First-principles data

Task: estimate the DFT (r2SCAN) result for Ru2Sr3Se7 (space group I4/mmm).
Answer: unit cell dimension a 4.669 Å, c-axis length 27.20 Å, theoretical density 5.701 g/cc and average nearest-neighbor distance 2.689 Å

Q: What does PBEsol+U give for the (001) face of nickel tungsten oxide (space group P2_1/c) (d_slab = 5.0 Å) (remark: doubtful: it includes the strain energy of another functional's geometry)?
A: The surface energy is 1.06 J m-2.

Task: estimate the r2SCAN+U result for U3MnRb2O11 (space group R-3c) (for T = 300 K).
Answer: 100 × F_cubic/F_harmonic at classical thermal displacements 14, four-phonon share of heat-carrying phonon scattering in per cent 8 and percentage contribution of tunneling to thermal conductivity 17

Q: What does DFT (r2SCAN) give for CoCu3In6 (space group P3m1)?
A: The elastic constant C11 is 130 GPa, the elastic constant C12 is 79.4 GPa, the elastic constant C13 is 49.5 GPa, the elastic constant C33 is 189 GPa, the elastic constant C44 is 41.2 GPa and the elastic constant C14 is 5.7 GPa.

Q: What does HSE06+SOC give for PdZrGe (space group Pnma)?
A: The intrinsic thermopower at room temperature with a scattering rate proportional to the density of states is -19 uV/K, the intrinsic thermopower at 600 K with a scattering rate proportional to the density of states is -31 uV/K and the intrinsic thermopower at 900 K with a scattering rate proportional to the density of states is -32 uV/K.

Task: estimate the Stillinger-Weber (force field) result for Cd5S4Se (space group R3m) (at p = 6 GPa).
Answer: lowest Γ-point phonon frequency excluding acoustic modes (imaginary reported as negative) 51.45 cm^-1

Q: What does r2SCAN+rVV10 give for La3AsN (space group C2/m)?
A: The formation enthalpy is -1.28 eV per atom.

Task: estimate the DFT (r2SCAN) result for electron self-trapping in ScYO2Se (space group P2_1/m) (remark: no self-trapped carrier was found).
Answer: EST 0.00 eV

Task: estimate the DFT (r2SCAN) result for PtPdMo (space group Imm2).
Answer: distance between the nearest palladium and platinum atoms 2.71 Å and distance between the nearest molybdenum and platinum atoms 2.75 Å

Task: estimate the DFT (r2SCAN) result for Ag2InBSe4 (space group I-4).
Answer: root-mean-square displacement of Ag along one axis at 298 K 0.186 Å, root-mean-square displacement of In along one axis at 298 K 0.123 Å, root-mean-square displacement of B along one axis at 298 K 0.110 Å and root-mean-square displacement of Se along one axis at 298 K 0.125 Å

Q: What does r2SCAN+rVV10 give for MgSiSe3 (space group P2_1/c)?
A: The formation enthalpy is -0.82 eV per atom.

Q: What does r2SCAN+rVV10 give for the Mössbauer hyperfine parameters of 119Sn in C4H8Br4O2Sn (space group Pbcn)?
A: The Sn Mössbauer shift δ (w.r.t. CaSnO3 or SnO2) is 1.03 mm/s, the Sn Mössbauer ΔEQ is 0.89 mm/s, the principal component of the electric field gradient at the tin site is -9.84 ×10²¹ V/m² and the EFG asymmetry parameter η at the Sn site is 0.75.

Q: What does r2SCAN+rVV10 give for a-Si0.58Al0.33Sr0.09O0.698N0.698 (remark: a learned potential made the glass)?
A: The harmonic heat capacity at 100 K is 0.206 kJ/(kg K), the harmonic heat capacity at 150 K is 0.349 kJ/(kg K), the harmonic heat capacity at 200 K is 0.476 kJ/(kg K), the harmonic heat capacity at 250 K is 0.583 kJ/(kg K), the harmonic heat capacity at room temperature is 0.672 kJ/(kg K) and the harmonic heat capacity at 400 K is 0.802 kJ/(kg K).

Q: What does DFT (r2SCAN) give for CaScO4B (space group Pnma)?
A: The conduction-band Fröhlich electron–phonon coupling constant is 5.65, the hole Fröhlich parameter αh is 5.83 and the averaged LO-phonon energy ELO is 69 meV.

Task: estimate the r2SCAN+rVV10 result for the (211) face of Ba2As (space group I4/mmm).
Answer: surface energy 0.49 J m-2

Q: What does DFT (r2SCAN) give for AlV3 (space group P4/mmm) (remark: The state that began with all its spins parallel has lost its moments, and lies 89 meV per spin above this order in r2SCAN, which is far less than parallel spins do in the model. So its spins don't follow the model, and none of these values can be relied on)?
A: The antiferromagnetic ordering temperature is 1190 K, the mean-field ordering temperature is 1670 K, the spin wave (SW) bandwidth WSW is 961 meV, the spin-wave velocity along the fastest direction is 240 km/s and the min. magnon speed is 140 km/s.

Q: What does r2SCAN+SOC give for SrBaGe (space group P4/nmm)?
A: The SOC-induced valence-band spin splitting is 0.00 meV, the VB spin-splitting coefficient α is 0.00 eV Å, the CB spin splitting is 0.00 meV and the linear spin-splitting coefficient of the conduction band is 0.00 eV Å.

Q: What does HSE12s give for LiAgIn2SeS3 (space group P1)?
A: The polycrystalline P-wave velocity is 3.943 km/s, the polycrystalline shear wave velocity is 1.992 km/s and the Debye temperature from elastic constants is 228.7 K.

Task: estimate the DFT (r2SCAN) result for Al3Sc4N7 (space group R-3m).
Answer: calculated band gap 0.53 eV

Task: estimate the r2SCAN+SOC result for electrons as charge carriers in defect chalcopyrite Al2HgS4.
Answer: maximum power factor per unit relaxation time (PF/τ) at room temperature 2.7 ×10¹⁰ W/(m K² s), maximum power factor per unit relaxation time (PF/τ) at 600 K 11 ×10¹⁰ W/(m K² s) and maximum power factor per unit relaxation time (PF/τ) at 900 K 23 ×10¹⁰ W/(m K² s)

Task: estimate the DFT (PBEsol) result for Re at the Zn position in indium gallium zinc oxide (space group R3m) (1 out of 4).
Answer: ΔE_sub 4.83 eV

Task: estimate the HSE06+D3 result for Au4As4Se3S (space group P1).
Answer: average bond length from Se to its 3 closest atoms 2.481 Å

Task: estimate the hybrid DFT (HSE06) result for Mo at the C position in 4H-carborundum (space group P6_3mc) (Wyck. 2b, frac. coords. 1/3 2/3 0.44) (remark: further charges may be stable).
Answer: emission FWHM at room temperature for hole capture in charge state 0 0.37 eV

Task: estimate the r2SCAN+rVV10 result for InZnAgSe3 (space group I-42d).
Answer: formation enthalpy -0.59 eV per atom

Q: What does DFT (r2SCAN) give for ZrMgN2 (space group P3m1)?
A: The calculated band gap is 2.64 eV.

Task: estimate the r2SCAN+rVV10 result for ZrWMoO8 (space group P3m1).
Answer: band gap pressure coefficient -38.4 meV/GPa, calculated V(dE_g/dV) 0.15 eV, calculated volume deformation potential of the minimum direct band gap 0.11 eV and incompressibility K 4.0 GPa

Task: estimate the HSE06, with r2SCAN's spin-orbit correction result for hafnium oxysulfide (space group Pnma) (wavelength: 355, thickness: 2000, diameter: 80, bias: 5, gap: HSE06, bands: semilocal).
Answer: calculated band gap energy Eg of the photodiode material 3.13 eV

Task: estimate the DFT (r2SCAN) result for Ba4OF6 (space group P42/nmc) (at 300 K).
Answer: wavenumber below which modes carry 50% of the heat in a polycrystal with 100 nm grains 49 cm^-1 and wavenumber below which modes carry 90% of the heat in a polycrystal with 100 nm grains 100 cm^-1

Q: What does DFT (r2SCAN) give for V3O5F (space group Pmn2_1)?
A: The distance between the nearest vanadium and oxygen atoms is 1.76 Å and the distance between the nearest vanadium and fluorine atoms is 2.06 Å.

Q: What does r2SCAN+rVV10 give for hexagonal Zn(0001) with a cubic Pd13Te3(111) overlayer?
A: The separation work is 2.81 J m-2, the minimum distance across the interface d_min is 2.44 Å and the contact potential Vc is 0.449 eV.

Task: estimate the r2SCAN shifted to the HSE06 gap result for CeHTe (space group P6_3/mmc).
Answer: calculated onset–gap separation (E_onset − E_gap) 0.04 eV, photon energy at which the direct absorption coefficient reaches 10 μm⁻¹ 2.78 eV, 589 nm absorption coefficient due to k-conserving transitions 0.00 per μm and photovoltaic efficiency limit of a 0.5 μm film from direct optical transitions 9.3 %

Q: What does DFT (r2SCAN) give for Hf3PdO8 (space group P2)?
A: The magnetic moment is 0.00 μ_B/atom.